HfZr2S3Se3 in R3, rhombohedral by HSE06+D3 -> volume of the conventional unit cell (hexagonal axes, Z = 3) 660.5 Å³
Al4NPAs2 in R3m, rhombohedral by GFN1-xTB (tight binding) -> cell volume V (hexagonal axes, 24 atoms) 461.7 Å³, volume per atom 19.24 Å³
Pb2BiO2 in P2_1/c, monoclinic by rev-vdW-DF2 -> unit-cell volume 502.0 Å³, number of formula units Z 4
Y2Sc6AlGaN10 in C2, monoclinic by DFT-r2SCAN -> unit cell volume 468.0 Å³, number of formula units Z 2, volume per atom 11.70 Å³